formula  space group  theory  intrinsic thermopower at 900 K with a scattering rate proportional to the density of states [uV/K]
orthorhombic GeS  Pnma  HSE06 + SOC  -310